compound; space group; functional; result
ScBi3O6; P-3m1; PBE; unit-cell volume (Z = 1) 165.4 Å³
cubic NaTaO3; -; r2SCAN; unit-cell volume (5 atoms) 61.59 Å³
Pt4Zn2InGa; Amm2; PET-OMAD-S (machine-learned potential); "unit-cell volume 479.2 Å³; number of formula units Z 4"
Ta2AuGa; Cmm2; PBEsol; "unit-cell volume (8 atoms) 134.4 Å³; volume per atom 16.80 Å³"
K2HSI; P21/m; PBEsol; unit-cell volume (Z = 2) 304.6 Å³
Cu2O; Pn-3m; rigid-ion Morse (force field); unit-cell volume (Z = 2) 77.88 Å³
BaZnSi; P63/mmc; PBEsol+U; "unit-cell volume 155.3 Å³; number of atoms in the cell 6"
Na3VAs2Cl2; Fmm2; PET-OMat-S (machine-learned potential); "unit-cell volume 951.3 Å³; number of atoms in the cell 32; volume per atom 29.73 Å³"
LiAgH3; R3c; PBE; "unit-cell volume (hexagonal axes) 287.6 Å³; number of atoms in the cell 30"
Hg3Cd3Se2Te4; Pmm2; r2SCAN; "unit-cell volume 398.6 Å³; number of atoms in the cell 12; volume per atom 33.22 Å³"
Sr2H2BrCl; P4mm; PET-OMAD-S (machine-learned potential); unit-cell volume (6 atoms) 119.3 Å³
YAl2; P6/mmm; PBEsol; "unit-cell volume 61.28 Å³; number of atoms in the cell 3; volume per atom 20.43 Å³"
Ag2V2O7; C2/c; r2SCAN+U; "unit-cell volume 681.1 Å³; number of formula units Z 4"
InSnO3; P-31m; rVV10; "unit-cell volume 178.5 Å³; number of formula units Z 2"
LaAgMg4In; P4/mmm; PET-OMAD-S (machine-learned potential); "unit-cell volume 170.2 Å³; number of atoms in the cell 7; volume per atom 24.31 Å³"
NbF5; C2/m; r2SCAN; "unit-cell volume (Z = 4) 354.5 Å³; volume per atom 14.77 Å³"
Li6O2ClBr; P4/mmm; PBEsol; "unit-cell volume 117.7 Å³; number of atoms in the cell 10"
WC-type MoC; -; PBEsol; "unit-cell volume 20.32 Å³; number of formula units Z 1"
HgAu2SnS4; C2/m; r2SCAN; unit-cell volume (Z = 2) 389.3 Å³
Nb; Fm-3m; EAM (force field); "unit-cell volume 71.86 Å³; number of atoms in the cell 4"
Nb5Se2; I4/mmm; r2SCAN+rVV10; unit-cell volume (Z = 2) 264.0 Å³
K2B4O7; P-1; BLYP; unit-cell volume (Z = 4) 666.6 Å³
Si9C; Imm2; Tersoff (force field); "unit-cell volume 352.5 Å³; number of atoms in the cell 20; volume per atom 17.62 Å³"
CsSnBr3; I4/mcm; HSE06; "unit-cell volume 795.3 Å³; number of atoms in the cell 20"